Within DFT (r2SCAN), Nb$_{2}$VFe$_{3}$ (space group R$\bar{3}$m, #166) is found to have a D(E$_{F}$) of 0.62 per eV per atom.